First-principles data

DFT (r2SCAN) run on hexagonal NaHg2O2I in P6222, #180 finished: bulk modulus = 38 GPa
DFT (r2SCAN) run on Hf3ZrN2 in C2/m finished: bulk modulus = 179 GPa